compound; space group; theory; Wulff-averaged surface energy [J/m²]; area fraction of the dominant facet family in the Wulff shape [%]; flatness of the Wulff construction; degree of elongation of the equilibrium particle shape; sphericity of the equilibrium crystal shape; formation energy at a particle size of 5 nm [eV/atom]
Ba4Ge3O10; C2/c; r²SCAN; 0.61; 40; 1.27; 1.08; 0.85; -2.460
inverse perovskite Ba3GeO; Pnma; GGA-PBEsol; 0.49; 60; 1.05; 1.03; 0.92; -1.276